Calculated properties

Calculations on SrCu15ZnGa15Te32 [P1] with HSEsol yield a total magnetic moment of 0.00 μB/formula unit.

Calculations on CrV2O7 [I-4m2] with DFT (r2SCAN) (remark: the magnetic order is undecided) yield a net magnetic moment of 2.0 μB per formula unit.

Calculations on Ni3Ag [Pmm2] with hybrid DFT (HSE06) (remark: another spin order may be lower) yield a magnetic moment of 2.61 μB per formula unit.

Calculations on AgHgPO4 [Fdd2] with DFT (r2SCAN) yield a net magnetic moment of 0.00 μB/formula unit.

With DFT (r2SCAN), we obtain for Ba5Bi3O [I4/mcm] a total magnetic moment per formula unit of 0.00 μB.

Calculations on TiBr3 [R-3] with DFT (LDA) (remark: other calculations of this phase find no net moment) yield a total spin moment of 1.0 μB/formula unit.

Calculations on Rh2Si2Se [Pnma] with r²SCAN+rVV10 yield a net moment of 0.00 μB/formula unit.

Calculations on Bi2ClF5 [Cm] with optB86b-vdW yield a total spin moment of 0.00 μB per formula unit.

Calculations on IrBe2 [P4/nmm] with DFT (PBEsol) yield a net moment m per formula unit of 0.00 μB.

Calculations on ZrSiSe [P4/nmm] with DFT (r2SCAN) yield a total magnetic moment of 0.00 μB per formula unit.

With r²SCAN+U, we obtain for Mn2O(BO3) [P2_1/c] a magnetic moment per formula unit of 0.00 μB.

With r²SCAN+U, we obtain for K2MoF5 [C2/c] a total spin moment of 0.00 μB per formula unit.

With DFT (PBE), we obtain for NiPt [P3m1] (remark: other calculations of this phase find no net moment) a magnetic moment of 0.99 μB per formula unit.

Calculations on Mg3VO4 [P2/c] with r²SCAN+rVV10 yield a total magnetic moment of 0.00 μB per formula unit.

With hybrid DFT (HSE06), we obtain for Na2SO3 [P-3] a net moment m per formula unit of 0.00 μB.

With r²SCAN+rVV10, we obtain for C6H4Cl2CuN2 [P21/c] a magnetic moment of 1.00 μB per formula unit.

Calculations on Mn2FeV3(PO4)6 [P1] with r²SCAN+U yield a net moment m per formula unit of 0.00 μB.

With WC, we obtain for tetragonal BaCoS2 (remark: other calculations of this phase find no net moment) a net magnetic moment of 1.76 μB per formula unit.

Calculations on SrLaZnTaO6 [F-43m] with DFT (r2SCAN) yield a net moment m per formula unit of 0.00 μB.

With r²SCAN+rVV10, we obtain for Ti9Te16 [P2/m] a magnetic moment of 1.43 μB per formula unit.

With DFT (r2SCAN), we obtain for TlMnRhSe3 [R3m] a net moment of 0.00 μB/formula unit.

With r²SCAN+U, we obtain for La3BiMn8O20 [Pm] a net magnetic moment of 0.00 μB per formula unit.

Calculations on LiMgGa [P3m1] with DFT (PBEsol) yield a total spin moment per formula unit of 0.00 μB.

With DFT (r2SCAN), we obtain for Co15Ge2Si3 [Immm] a total magnetic moment per formula unit of 21.35 μB.

With DFT (r2SCAN), we obtain for Ca2Ni3O8 [C2/m] a magnetic moment of 0.00 μB/formula unit.

Calculations on RbPd2Bi2 [I4/mmm] with DFT (r2SCAN) yield a total spin moment of 0.00 μB/formula unit.

Calculations on Ba2SnIr3O12 [C2] with DFT (r2SCAN) yield a magnetic moment of 0.00 μB/formula unit.

With DFT (PBE), we obtain for LuNi3Si7 [R-3c] a total magnetic moment of 0.00 μB per formula unit.

Calculations on Bi2SnSe4 [R-3m] with DFT (r2SCAN) yield a magnetic moment of 0.00 μB/formula unit.

With DFT (r2SCAN), we obtain for CaIrAl2 [Cmcm] a net moment m per formula unit of 0.00 μB.

Calculations on MgCl6 [P-1] with r²SCAN+rVV10 yield a magnetic moment per formula unit of 0.00 μB.

With r²SCAN+rVV10, we obtain for NbFeAs [Pnma] a net magnetic moment of 0.00 μB/formula unit.